DFT results

rhombohedral Li3SBr (R3c) | r2SCAN | unit-cell volume (hexagonal axes, Z = 6): 571.5 Å³
rhombohedral NbHfCSi (R3m) | PBEsol | volume of the unit cell (hexagonal axes, Z = 3): 174.1 Å³
monoclinic Ga2AsSb (P2_1) | r2SCAN | unit-cell volume: 168.2 Å³ | number of formula units Z: 2
orthorhombic NiK2As2 (Cmcm) | PBE | volume of the conventional unit cell (20 atoms): 547.1 Å³
rhombohedral Ga5In2P6Sb (R3m) | HSE06 | volume of the unit cell (hexagonal axes): 964.7 Å³ | number of atoms in the cell: 42
cubic NiSc (Pm-3m) | r2SCAN | conventional cell volume (Z = 1): 31.17 Å³
BaZnAl3 (I4mm) | LDA | unit-cell volume (10 atoms): 214.4 Å³
rutile FeF2 (P42/mnm) | PBE | cell volume (6 atoms): 74.77 Å³